r²SCAN and r²SCAN+rVV10 gives Zr<sub>2</sub>SeS<sub>3</sub> (C2/m, #12) a highest infrared-active longitudinal optical mode frequency of 338 cm⁻¹.

r²SCAN, from the optical spectrum predicts that MgAuGa (P4/nmm, #129) has a ħω_p (Drude) of 7.20 eV.